Calculated properties

## ZnS (No. 194)
MACE-MPA-0+D3(BJ) (machine-learned potential) results
unit cell volume (Z = 2): 64.00 Å³

## ScW₂C₃ (No. 194)
DFT-PBEsol results
unit-cell volume: 127.6 Å³
number of atoms in the cell: 12

## IrCu4Al3 (P3m1)
OFR2 results
unit-cell volume (Z = 1): 105.7 Å³
volume per atom: 13.22 Å³

## PtPb (P63/mmc)
vdW-DF2 results
cell volume (Z = 2): 106.1 Å³

## KLiBe₂F₆ (No. 88)
r2SCAN+rVV10 results
unit cell volume: 2046 Å³
number of atoms in the cell: 160

## Ga4NP2Sb (Fmm2)
DFT-PBEsol results
unit cell volume: 609.2 Å³
number of formula units Z: 4
volume per atom: 19.04 Å³

## RbAlV₃O₈ (No. 8)
r2SCAN+U results
unit cell volume (Z = 2): 286.0 Å³
volume per atom: 11.00 Å³

## Ba₂CeWO₆ (No. 2)
r2SCAN+U results
unit cell volume: 158.4 Å³
number of atoms in the cell: 10

## KPdF₃ (No. 221)
DFT-PBEsol results
unit cell volume: 75.29 Å³
number of atoms in the cell: 5
volume per atom: 15.06 Å³

## Ag₅ZnP (No. 123)
DFT-HSE06 results
volume of the conventional unit cell (7 atoms): 125.2 Å³

## B20 CoGe (No. 198)
WC results
volume of the unit cell (8 atoms): 96.71 Å³
volume per atom: 12.09 Å³

## CsCu₂I₃ (No. 63)
DFT-HSE06 results
conventional cell volume: 913.9 Å³
number of atoms in the cell: 24
volume per atom: 38.08 Å³